## RuAl(110) bonded to α-MoB-structured MoB(112)
r2SCAN+rVV10 results
work of separation: 4.75 J/m2
W_ad (capped at 2γ_metal): 4.75 J/m2
contact angle: 41 deg
interfacial separation: 1.70 Å

## R-3m Ba3V2O8(0001) on Fm-3m CaF2(111)
r2SCAN+rVV10 results
work of separation: 0.36 J/m2
minimum interfacial distance: 2.46 Å
potential step due to the interface dipole: -1.50 eV

## cubic CoSi(100) on top of monoclinic B₄C(010)
r2SCAN+rVV10 results
remark: this method failed a lab check: work of separation
work of separation: 3.11 J/m2

## tetragonal Pb₂ZrTiO₆(110) [perovskite (100)] on top of cubic PtP₂(100)
r2SCAN+rVV10 results
work of separation: 1.28 J/m2
minimum interfacial distance: 1.64 Å
potential step due to the interface dipole: -2.23 eV

## tetragonal MnIr(110) on top of low-pressure Mg₃BN₃(101̄0)
r2SCAN+rVV10 results
remark: this method failed a lab check: work of separation
work of separation: 1.76 J/m2

## TiO₂(100) (P4₂/mnm) on top of cubic Mg₃NF₃(100)
r2SCAN+rVV10 results
work of separation: 1.04 J/m2
minimum interfacial distance: 1.92 Å
potential step due to the interface dipole: 1.84 eV

## Fd-3m SrPd2(110) on Fm-3m Rb2Se(110), fit 2
r2SCAN+rVV10 results
remark: this method failed a lab check: work of separation
work of separation: 1.02 J/m2

## cubic CuCl(110) on top of tetragonal CuAlS₂(110)
r2SCAN+rVV10 results
work of separation: 0.91 J/m2
minimum distance across the interface: 2.16 Å
interface dipole barrier: -0.62 eV

## Fm-3m TiC(100) on P42/mnm MgF2(100)
r2SCAN+rVV10 results
remark: this method failed a lab check: work of separation
work of separation: 0.870 J/m2

## low-BaSi₂O₅(100) on top of cubic BP(110)
r2SCAN+rVV10 results
work of separation: 0.29 J/m2
minimum interfacial distance: 3.31 Å
potential step due to the interface dipole: -0.41 eV

## Bi(0001) bonded to zircon-structured ZrSiO₄(101)
r2SCAN+rVV10 results
remark: this method failed a lab check: a work of adhesion's change between two substrates
work of separation: 0.46 J/m2
W_ad (capped at 2γ_metal): 0.46 J/m2
contact angle: 62 deg

## tetragonal TiSb₂(110) on top of zircon-type ZrSiO₄(110)
r2SCAN+rVV10 results
remark: this method failed a lab check: work of separation
work of separation: 1.54 J/m2